DFT results

r2SCAN predicts that the Ca-Ir-In compound CaIrIn2 (Pnma, #62) has an electronic density of states at the Fermi level N(EF) of 0.28 per eV per atom.

r2SCAN predicts that the Mg-Ag-Ga compound MgAg4Ga2 (Fddd, #70) has an electronic density of states at the Fermi level N(EF) of 0.22 per eV per atom.

r2SCAN predicts that the W-Fe compound W6Fe7 (R-3m, #166) has an electronic density of states at the Fermi level N(EF) of 0.90 per eV per atom.

r2SCAN predicts that the Pd-In-Sn compound Pd5In2Sn (I4/mmm, #139) has an electronic density of states at the Fermi level N(EF) of 0.38 per eV per atom.

r2SCAN gives the Y-Ni-Ir compound Y3Ni3Ir (Cmcm, #63) an electronic density of states at the Fermi level N(EF) of 0.63 per eV per atom.

r2SCAN gives the Y-Ru-Bi compound Y12Ru6Bi (Im-3, #204) an electronic density of states at the Fermi level N(EF) of 0.78 per eV per atom.

r2SCAN predicts that the Ti-Pd-Al compound Ti2PdAl (P4/mmm, #123) has an electronic density of states at the Fermi level N(EF) of 0.57 per eV per atom.

r2SCAN predicts that ScHfCu2 (Fm-3m) has an electronic density of states at the Fermi level N(EF) of 0.81 per eV per atom.

r2SCAN gives strontium manganese arsenide (SrMnAs2) (P4/nmm, #129) an electronic density of states at the Fermi level N(EF) of 0.17 per eV per atom.

r2SCAN predicts that terbium platinum germanide (TbPt2Ge2) (P4/nmm, #129) has an electronic density of states at the Fermi level N(EF) of 0.50 per eV per atom.

r2SCAN predicts that the Ti-Cu-Ga compound Ti2Cu3Ga3 (Pmmm, #47) has an electronic density of states at the Fermi level N(EF) of 0.60 per eV per atom.

r2SCAN gives the Ni-Ir-Cu compound Ni4IrCu (C2/m, #12) an electronic density of states at the Fermi level N(EF) of 1.05 per eV per atom.

r2SCAN predicts that silver magnesium fluoride (Ag5Mg3F12) (P-62m, #189) has an electronic density of states at the Fermi level N(EF) of 0.42 per eV per atom.

r2SCAN predicts that the Ti-Cr-Mn compound Ti4CrMn5 (P4/mmm, #123) has an electronic density of states at the Fermi level N(EF) of 0.82 per eV per atom.

r2SCAN gives LaRhZn (C2/m) an electronic density of states at the Fermi level N(EF) of 0.57 per eV per atom.

r2SCAN predicts that Y2WCoSi2C (Cm, #8) has an electronic density of states at the Fermi level N(EF) of 0.59 per eV per atom.